Computed values

Q: What does r2SCAN give for Sm5NiBi2 (I4/mcm)?
A: The unit cell volume (Z = 4) is 935.0 Å³ and the volume per atom is 29.22 Å³.

Q: What does PET-OMat-S (machine-learned potential) give for KLi2Bi (Pmmn)?
A: The unit cell volume (Z = 2) is 238.5 Å³.

Q: What does Stillinger-Weber (force field) give for Zn$_6$STe$_5$ (P1)?
A: The volume of the conventional unit cell (Z = 1) is 321.6 Å³.

Task: estimate the MACE-MPA-0 (machine-learned potential) result for YCa (Pm-3m).
Answer: cell volume 72.83 Å³, number of formula units Z 1 and volume per atom 36.42 Å³

Q: What does PBEsol give for Ti$_5$SiCN$_3$ (Imm2)?
A: The unit cell volume is 213.5 Å³ and the number of atoms in the cell is 20.

Task: estimate the PET-OMat-S (machine-learned potential) result for TiRhAgAl (I-4m2).
Answer: volume of the conventional unit cell (Z = 2) 124.5 Å³

Task: estimate the PBEsol result for Be$_3$PtIr$_3$Os (P4mm).
Answer: unit-cell volume (Z = 1) 92.72 Å³

Q: What does r2SCAN give for Pb$_3$Zn$_5$Si$_4$ (P-43m)?
A: The volume of the conventional unit cell is 262.0 Å³, the number of atoms in the cell is 12 and the volume per atom is 21.83 Å³.

Task: estimate the HSE06 result for alpha-Ti$_4$Bi$_2$O$_{11}$.
Answer: unit cell volume (68 atoms) 833.0 Å³

Task: estimate the r2SCAN+D3(BJ)-ATM result for Sc3In3Ga2BAl3N12 (P3).
Answer: volume of the unit cell 292.4 Å³ and number of atoms in the cell 24

Task: estimate the HSE06 result for ordered ZnTe$_{0.5}$Se$_{0.5}$ (I-42d).
Answer: unit cell volume (16 atoms) 415.2 Å³

Q: What does PBEsol give for Lu3MoO (R-3c)?
A: The unit cell volume (hexagonal axes, 30 atoms) is 557.0 Å³ and the volume per atom is 18.57 Å³.

Q: What does PBEsol+U give for Mg$_6$Si$_2$NF (Fm-3m)?
A: The cell volume V (Z = 4) is 619.7 Å³.

Task: estimate the r2SCAN+rVV10 result for CsC$_2$N$_3$ (Imm2).
Answer: cell volume V (Z = 2) 270.5 Å³

Task: estimate the r2SCAN+D3(BJ) result for VMgI$_4$ (R-3m).
Answer: unit cell volume (hexagonal axes, Z = 3) 600.7 Å³ and volume per atom 33.37 Å³

Q: What does r2SCAN give for TlKCl$_2$ (P-3m1)?
A: The unit-cell volume (Z = 1) is 128.5 Å³.

Q: What does PBEsol give for rutile-type ZrO$_2$ (P4$_2$/mnm)?
A: The unit cell volume is 77.15 Å³ and the number of atoms in the cell is 6.

Q: What does MS-PBEl give for AlAuTi (P-62m)?
A: The unit cell volume (9 atoms) is 149.1 Å³.

Task: estimate the PBEsol result for ZnPd$_2$Ti (I4/mmm).
Answer: cell volume 114.0 Å³ and number of formula units Z 2

Q: What does revPBE give for zinc-blende GaN (F-43m)?
A: The unit cell volume is 95.68 Å³ and the number of formula units Z is 4.

Task: estimate the AM05 result for Sn$_3$PdSr (I4mm).
Answer: unit cell volume (10 atoms) 257.5 Å³

Q: What does r2SCAN+U give for V$_5$Mg$_3$O$_8$ (P4$_2$/mmc)?
A: The unit cell volume (32 atoms) is 315.2 Å³ and the volume per atom is 9.850 Å³.

Q: What does PET-MAD-S 1.6+D3(BJ) (machine-learned potential) give for MgGePAs (I2$_1$2$_1$2$_1$)?
A: The unit cell volume (Z = 4) is 369.0 Å³.

Task: estimate the r2SCAN result for Sc$_{16}$Ge$_{15}$RuO$_{56}$ (R-3m).
Answer: unit cell volume (hexagonal axes, Z = 3) 2674 Å³

Task: estimate the r2SCAN result for Mg4Pt2AlGe (P-6m2).
Answer: volume of the unit cell 141.1 Å³ and number of atoms in the cell 8

Task: estimate the LDA result for GeBi$_2$Sb$_2$S$_7$ (P3m1).
Answer: unit cell volume (Z = 1) 272.1 Å³

Task: estimate the HISS+SOC result for NiZrSi$_2$ (Pmn2$_1$).
Answer: cell volume V (Z = 2) 112.2 Å³

Q: What does AM05 give for ZnPt$_5$Se (P4/mmm)?
A: The volume of the conventional unit cell is 109.5 Å³ and the number of formula units Z is 1.

Q: What does r2SCAN give for ZnCu (R-3m)?
A: The unit-cell volume (hexagonal axes, Z = 3) is 75.04 Å³.

Q: What does PET-MAD-S 1.6 (machine-learned potential) give for BiCuS$_2$ (R3m)?
A: The volume of the unit cell (hexagonal axes, 12 atoms) is 284.2 Å³ and the volume per atom is 23.68 Å³.

Q: What does r2SCAN give for Ag$_3$KO$_4$ (Pm-3n)?
A: The unit cell volume (16 atoms) is 214.2 Å³ and the volume per atom is 13.39 Å³.

Task: estimate the PBE result for NiPt$_5$Mn$_6$ (Pmmm).
Answer: conventional cell volume 176.6 Å³ and number of formula units Z 1